Computed values

formula & symmetry & system & expt. & functional & remark & result \\
\hline
Sc2Ti2O7 & C2/m & - & - & r²SCAN & - & mass density 3.43 g/cm^3; cohesive energy of the solid 6.95 eV/atom \\
2H-carborundum & - & initial structure: wurtzite & density 3.2 g/cm³ (2H wurtzite, single crystal, X-ray density, X-ray diffraction), a = 3.08, c = 5.05 Å (2H (wurtzite)) & r²SCAN & - & mass density 3.221 g/cm^3; average nearest-neighbor distance ⟨d$_{NN}$⟩ 1.883 Å; lattice parameter a 3.075 Å; length of lattice vector c 5.048 Å; shortest Si nearest-neighbor distance 1.883 Å \\
CuZn$_{2}$O$_{3}$ (copper zinc oxide) & Imm2, no. 44 & - & - & r²SCAN & - & mass density 5.99 g/cm^3; formation energy ΔE$_{cp}$ relative to the most competing phases 121 meV per atom; cohesive energy of the solid 3.79 eV/atom \\
Ho$_{8}$Cu$_{8}$CdPb$_{7}$ intermetallic & Fmm2, no. 42 & spin-unpolarized & - & r²SCAN & - & mass density 10.70 g/cm^3; electronic DOS g(E$_{F}$) 0.407 per eV per atom \\
Lu2FeCoC2 & P42/mcm & - & - & GGA-PBEsol & - & mass density 9.79 g/cm^3; formation energy ΔE$_{cp}$ relative to the most competing phases 16 meV per atom; electronic DOS g(E$_{F}$) 0.55 per eV per atom \\
glassy Te-Ge (31 at.% Ge, balance Te) & - & - & - & r2SCAN+rVV10 & a learned potential made the glass & ρ 5.40 g/cm^3 \\
BaCa$_{3}$Se$_{4}$ (barium calcium selenide) & Cmmm, no. 65 & - & - & HSE06 & - & mass density 4.131 g/cm^3; average nearest-neighbor distance ⟨d$_{NN}$⟩ 3.013 Å; lattice parameter a 8.682 Å; cell length b 12.26 Å; length of lattice vector c 4.330 Å; Se-site bond length averaged over the 6 nearest neighbours 3.068 Å \\
glassy Te-Se-Ge (32 at.% Se and 30 at.% Ge, balance Te) & - & - & - & r2SCAN+rVV10 & a learned potential made the glass & ρ 4.880 g/cm^3; modulus of elasticity 18.458 GPa; ⟨CN⟩ 2.613; mean bond length 2.530 Å; formation energy per atom -0.061 eV/atom \\
Th$_{4}$Sb$_{3}$Te & Cmmm, no. 65 & - & - & r²SCAN & - & mass density 9.16 g/cm^3; formation energy ΔE$_{cp}$ relative to the most competing phases 12 meV per atom; cohesive energy of the solid 5.33 eV/atom; electronic DOS g(E$_{F}$) 0.79 per eV per atom \\
CsSc$_{13}$Hf$_{2}$Se$_{12}$S$_{12}$ & P2/m, no. 10 & - & - & r2SCAN+rVV10 & - & mass density 3.73 g/cm^3; cohesive energy of the solid 5.44 eV/atom \\
Rh5B2 & C2/c & - & - & r²SCAN & - & mass density 10.91 g/cm^3; formation energy ΔE$_{cp}$ relative to the most competing phases 36 meV per atom; cohesive energy of the solid 5.89 eV/atom; electronic DOS g(E$_{F}$) 0.98 per eV per atom \\
melt-quenched amorphous Fe-B-Ti (20 at.% B and 9 at.% Ti, balance Fe) & - & - & - & r²SCAN & a learned potential made the glass & ρ 6.992 g/cm^3; ⟨CN⟩ 12.235; mean bond length 2.502 Å; formation energy per atom -0.025 eV/atom \\
Tl2Co(SO4)2·6H2O & P21/c & - & - & r2SCAN+U & - & mass density 3.78 g/cm^3 \\
CaCu$_{2}$ZnO$_{4}$ (calcium copper zinc oxide) & P4$_{2}$/mmc, no. 131 & - & - & r²SCAN & - & mass density 5.63 g/cm^3; formation energy ΔE$_{cp}$ relative to the most competing phases 94 meV per atom; cohesive energy of the solid 4.36 eV/atom \\
NaCo2InIr2S8 & P-1, No. 2 & - & - & r2SCAN+rVV10 & - & mass density 5.80 g/cm^3; cohesive energy of the solid 4.36 eV/atom \\
Er6InGa2 & Immm & - & - & r²SCAN & - & mass density 8.82 g/cm^3; formation energy ΔE$_{cp}$ relative to the most competing phases 0 meV per atom; electronic DOS g(E$_{F}$) 0.50 per eV per atom \\
amorphous Y36Si34Al30 oxide & - & - & - & a learned potential & - & ρ 3.615 g/cm^3; atomic density 76.114 atoms/nm³; ⟨CN_cation⟩ 5.025 \\
Sc$_{2}$Co$_{3}$Ni$_{5}$ intermetallic & P3m1, no. 156 & - & - & r²SCAN & - & mass density 7.41 g/cm^3; formation energy ΔE$_{cp}$ relative to the most competing phases 33 meV per atom; cohesive energy of the solid 4.82 eV/atom; electronic DOS g(E$_{F}$) 0.81 per eV per atom \\
HgIr$_{2}$Se$_{4}$ (mercury iridium selenide) & P2/m, no. 10 & - & - & r²SCAN & - & mass density 8.69 g/cm^3; formation energy ΔE$_{cp}$ relative to the most competing phases 101 meV per atom; cohesive energy of the solid 3.81 eV/atom \\
hafnium tungstate & Cmmm, no. 65 & - & - & r2SCAN+rVV10 & - & mass density 7.05 g/cm^3; formation energy ΔE$_{cp}$ relative to the most competing phases 306 meV per atom; cohesive energy of the solid 6.65 eV/atom; electronic DOS g(E$_{F}$) 0.17 per eV per atom \\
NbZnAlSi (niobium zinc aluminum silicide) & Imm2, no. 44 & - & - & r²SCAN & - & mass density 5.94 g/cm^3; cohesive energy of the solid 4.35 eV/atom; electronic DOS g(E$_{F}$) 0.338 per eV per atom \\
HfTiFe3Sb2 & P1 & - & - & HSE06 & - & mass density 10.02 g/cm^3; average nearest-neighbor distance ⟨d$_{NN}$⟩ 2.530 Å; lattice parameter a 7.262 Å; cell length b 7.312 Å; length of lattice vector c 7.317 Å \\
VTeF$_{2}$ & P2/c, no. 13 & - & - & r2SCAN+U+rVV10 & - & mass density 4.87 g/cm^3 \\
3R-YCuO$_{2}$ & - & - & - & r2SCAN+U & - & mass density 4.99 g/cm^3; formation energy ΔE$_{cp}$ relative to the most competing phases 16 meV per atom \\
HfGeF$_{8}$ & C2/c, no. 15 & - & - & r2SCAN+rVV10 & - & mass density 5.61 g/cm^3; formation energy ΔE$_{cp}$ relative to the most competing phases 41 meV per atom; cohesive energy of the solid 5.09 eV/atom \\
melt-quenched amorphous Co-B-W (30 at.% B and 15 at.% W, balance Co) & - & - & - & r²SCAN & a learned potential made the glass & ρ 10.6 g/cm^3 \\
Ba$_{2}$UAs$_{3}$ (barium uranium arsenide) & C2/m, no. 12 & - & - & r²SCAN & - & mass density 6.35 g/cm^3; formation energy ΔE$_{cp}$ relative to the most competing phases 12 meV per atom; cohesive energy of the solid 4.30 eV/atom \\
Ti$_{2}$Si$_{2}$O$_{7}$ & C2/c, no. 15 & - & - & r2SCAN+U & - & mass density 3.60 g/cm^3; formation energy ΔE$_{cp}$ relative to the most competing phases 2 meV per atom \\
YRh(BO$_{3}$)$_{2}$ & R-3, no. 148 & - & - & r²SCAN & - & mass density 4.93 g/cm^3; formation energy ΔE$_{cp}$ relative to the most competing phases 32 meV per atom; cohesive energy of the solid 6.43 eV/atom \\
Zr7GeO16 & P1 & - & - & r²SCAN & - & mass density 5.78 g/cm^3; formation energy ΔE$_{cp}$ relative to the most competing phases 46 meV per atom; cohesive energy of the solid 7.18 eV/atom \\
Ruddlesden-Popper distrontium titanate & I4/mmm, no. 139 & - & density 4.7 g/cm³ & r2SCAN+rVV10 & - & mass density 5.06 g/cm^3; formation energy ΔE$_{cp}$ relative to the most competing phases -10 meV per atom; cohesive energy of the solid 6.29 eV/atom \\
AcInBiSb (actinium indium bismuth antimonide) & P2$_{1}$/m, no. 11 & - & - & r²SCAN & - & mass density 8.45 g/cm^3; formation energy ΔE$_{cp}$ relative to the most competing phases 39 meV per atom; cohesive energy of the solid 3.45 eV/atom; electronic DOS g(E$_{F}$) 0.24 per eV per atom \\